Q: What does r2SCAN+SOC give for n-type carriers in AgRhS2 [P2_1/m, no. 11] (remark: The undoped crystal's own electrons and holes change the coefficient by 10 μV/K or more up to 10¹⁸ per cm³ at 900 K, and the second set's often at heavier doping and lower temperature too. Those values hang on the gap, and on giving electrons and holes the same relaxation time. r2SCAN usually makes a gap too narrow. HSE06 gives these bands a gap of 1.62 eV)?
A: The thermoelectric power at 900 K and a carrier density of 1e+18 cm⁻³ is -449 μV/K, the thermoelectric power at 900 K and a carrier density of 1e+19 cm⁻³ is -446 μV/K, the thermoelectric power at 900 K and a carrier density of 1e+20 cm⁻³ is -263 μV/K and the thermoelectric power at 900 K and a carrier density of 1e+21 cm⁻³ is -106 μV/K.

Task: estimate the r2SCAN+rVV10 result for P63/m Nb3S4(10-10) on I4/mmm OsAl2(001).
Answer: closest atomic contact across the interface 2.34 Å and potential step due to the interface dipole 0.344 eV

Task: estimate the optB86b-vdW result for IrPd7 [Fm-3m, no. 225] (remark: doubtful).
Answer: density of states within about 0.2 eV of the Fermi energy 1.750 states/eV per atom

Q: What does PBE0 give for NiSO4 [Cmcm]?
A: The formation energy from the elements is -1.51 eV atom⁻¹.
Experiment gives it a formation enthalpy of -213 kcal/mol, or -1.539 eV/atom (298 K, dissociation pressure).

Task: estimate the r2SCAN+U result for NiGeO3 [Pmma, no. 51].
Answer: O 2p orbital occupancy per atom 5.1 and occupied O 2p band center relative to the valence band maximum -3.78 eV

Q: What does HSE give for interstitial H in AgScP2S6 [P-31c]?
A: The E(-1/+1) - E_VBM is 1.65 eV and the E_CBM - E(-1/+1) is 1.31 eV.

Q: What does HSE give for Ag3Cu2F7 [I4/mmm, no. 139]?
A: The largest absolute integrated magnetization in any Cu atomic sphere is 0.83 μ_B.

Task: estimate the r²SCAN result for CaMg14ZnO16 [Pmmm, no. 47].
Answer: electron density-of-states effective mass 0.37 m_e, conduction band effective density of states Nc at 300 K 5.6e+18 cm^-3, E_CB2 − E_CB1 2.20 eV, hole mass 1.3 m_e, density-of-states mass md* for holes 2.6 m_e and effective density of states in the valence band at 300 K 1.1e+20 cm^-3

Task: estimate the r2SCAN+U result for tetratitanium heptoxide [P1, no. 1].
Answer: calculated E_gap 0.67 eV
When Ti4O7 (phase not stated) is measured, the optical gap is 0.25 eV (low-temperature phase, absorption onset near 5 um, optical absorption onset).

Q: What does r²SCAN give for LaRuSiO5 [P2_12_12_1, no. 19]?
A: The formation energy from the elements is -2.62 eV atom⁻¹.

Task: estimate the r²SCAN result for Th2CH2 [P-3m1, no. 164].
Answer: ωp 3.55 eV, root-mean-square Fermi velocity 5.85 ×10⁵ m/s, resistivity–mean free path product (ρλ) 23.3 ×10⁻¹⁶ Ω m², minimum plasma frequency 3.43 eV, plasma frequency along the direction where it is highest 3.80 eV and ρλ product along the best axis 20.2 ×10⁻¹⁶ Ω m²

Task: estimate the BLYP result for BaSrZn6In [P3m1, no. 156].
Answer: density of states within about 0.4 eV of the Fermi energy 0.475 states/eV per atom

Task: estimate the r2SCAN+rVV10 result for ordered Mg0.75Hg0.25Te [P-4m2, no. 115] (temperature: 300).
Answer: phonon thermal conductivity κph in the direction where it is highest, from the Boltzmann equation with r2SCAN at 300 K 2.08 W/(m K), average lattice thermal conductivity κL at 300 K without isotope scattering (Boltzmann transport equation, r2SCAN) 1.72 W/(m K), r2SCAN+rVV10 four-phonon scattering fraction for heat-carrying modes at 300 K 26 %, phonon MFP at 50% of cumulative κL at 300 K from the Boltzmann transport equation with r2SCAN 16.4 nm, κph,a (300 K, r2SCAN BTE) 2.08 W/(m K) and r2SCAN lattice thermal conductivity κL in the b direction at 300 K from the phonon Boltzmann equation 2.08 W/(m K)

Q: What does r2SCAN+U give for SmBiNi2O6 [R3, no. 146]?
A: The net magnetic moment excluding 4f moments is 0.00 μB per formula unit.

Task: estimate the HSE result for Li4TaVO6 [C2, no. 5].
Answer: calculated smallest direct gap 2.93 eV and calculated band gap in the presence of spin-orbit coupling 2.93 eV

Task: estimate the r²SCAN result for PdAu6In [P-6m2].
Answer: In 5p orbital occupancy per atom 2.4 and DOS-weighted average of E − EF over occupied In 5p states -4.38 eV

Task: estimate the r²SCAN result for Gd2Pd2O5 [P4_2/m, no. 84] (evaluated at temperature T = 300 K).
Answer: lattice contribution to the thermal conductivity along a within one grain of size 100 nm 3.3 W/(m K), κL ∥ b (within one 100 nm grain) 3.3 W/(m K) and intragrain lattice thermal conductivity along c for a grain size of 100 nm 5.4 W/(m K)

Task: estimate the LDA result for ScGe2SbSe5 [P3m1, no. 156].
Answer: density of states within about 0.2 eV of the Fermi energy 0.194 states/eV per atom

Q: What does r²SCAN give for Mg14CoBi [P-6m2, no. 187]?
A: The magnitude of ms(Co) with SOC is 1.86 μ_B.

Q: What does OFR2 give for rock-salt tantalum monocarbide?
A: The single-crystal elastic constant C33 is 744 GPa, the single-crystal elastic constant C44 is 178 GPa and the single-crystal elastic constant C66 is 178 GPa.
Experimentally, TaC (Fm-3m) has a C44 of 190 GPa (B1, single crystal, neutron data).

Q: What does r2SCAN+rVV10 give for a film of TiN(100) on KSmS2(0001), lattice match 2 (remark: this method failed a lab check: work of separation)?
A: The work of separation W_sep is 0.236 J m⁻².

Q: What does r²SCAN give for Fe6Sn23 [Fm-3m, no. 225]?
A: The magnitude of ms(Fe) with SOC is 2.51 μ_B.

Q: What does mBEEF give for Au5Ag [P-6m2, no. 187]?
A: The volume per atom is 17.0 A^3/atom.

Q: What does r²SCAN give for Ca2N2F [C2/c]?
A: The shear elastic modulus is 37.9 GPa, the modulus of elasticity is 96.7 GPa, the transverse contraction ratio is 0.28, the density ρ is 2.86 g/cm^3, the bulk modulus under hydrostatic loading is 70.8 GPa and the A^U is 0.30.

Task: estimate the r2SCAN+rVV10 result for a film of IrGe4(0001) on trigonal SiO2(10-10).
Answer: closest atomic contact across the interface 1.79 Å

Q: What does BEEF-vdW give for TiSeTe [P6_3mc, no. 186]?
A: The density of states within about 0.2 eV of the Fermi energy is 0.464 states/eV per atom.

Q: What does r2SCAN with HSE06 band edges give for Al on Sn's site in Zn2Sn2AsP3 [C2] (in the growth that favours it most)?
A: The formation energy with the Fermi level at midgap is 0.06 eV.

Q: What does r²SCAN give for Ti2PdAu [P4/mmm, no. 123]?
A: The maximum ρλ over the transport axes is 9.28 ×10⁻¹⁶ Ω m².

Q: What does r²SCAN give for the (001) surface plane of yttrium tantalate [P2_1/c, no. 14] (O termination above O and YTa, from the bulk band edges)?
A: The E_vac − E_VBM is 6.61 eV.

Task: estimate the HSE result for CsRb2Au3Sb2 [R-3m, no. 166] (at the lattice parameters of CsK2Au3Sb2).
Answer: calculated E_gap 1.57 eV

Task: estimate the r2SCAN+U result for KCaUBr6 [P-31c, no. 163].
Answer: electron density-of-states effective mass 7.0 m_e, conduction band effective density of states Nc at 300 K 4.6e+20 cm^-3, splitting between the lowest CB and the next like-spin CB 0.00 eV, energy offset to the CBM of the other spin channel 0.53 eV, density-of-states mass md* for holes 32 m_e and effective density of states in the valence band at 300 K 4.5e+21 cm^-3

Q: What does r2SCAN+D3(BJ) give for a free-standing 2D crystal of PdNb2S3Se3 [Cm, no. 8] (2 layers thick)?
A: The cleaving energy is 0.46 J m⁻².